Simulation summary

r2SCAN+rVV10 shifted to the HSE06 gap run on Rb2ZnSnBr6 (R-3) finished: calculated optical absorption onset relative to Eg = 0.73 eV, threshold energy for direct absorption of 10 per micrometer = 2.86 eV, absorption coefficient at 589 nm from direct transitions = 0.00 per μm, limiting efficiency of a 0.5-micrometre-thick solar cell based on the direct absorption spectrum = 4.6 %
HSE06 hybrid DFT run on PtCrSe4 (C2/m) finished: calculated VBM–CBM gap = 0.00 eV
PET-MAD-S 1.6 (machine-learned potential) run on orthorhombic copper germanide, uniaxially strained by +2% along [100] finished: volume = 12.4 Å^3/atom
r2SCAN meta-GGA run on Na2Pa2O5Cl2 (I4/mmm) finished: formation energy relative to the convex hull = 115 meV/atom, E_coh = 5.98 eV atom⁻¹, crystal density = 5.07 g/cc, spin-orbit-corrected formation energy per atom = -3.115 eV atom⁻¹
r2SCAN+U run on Ba2NiRuO6 (Fm-3m) finished: shear modulus = 70.7 GPa, Young's modulus (Y) = 182 GPa, ν = 0.29, crystal density = 6.82 g/cc, bulk modulus −V(∂P/∂V) = 143 GPa, universal anisotropic index = 0.33
DFT (PBEsol) run on Mn3Co4Sn2 (P-3m1) finished: net magnetization = 1.44 μB/atom
HSE06 hybrid DFT run on I-42d CuAlTe2(110) on F-43m AlSb(110) (remark: this method missed its lab check) finished: conduction band offset ΔEc (positive if lower in AlSb) = 0.28 eV
r2SCAN+rVV10 run on FrPbSb (C2/m) finished: CIELAB lightness = 67, redness (a*) = 0.00, CIE 1976 b* coordinate = -3, CIELAB chroma = 3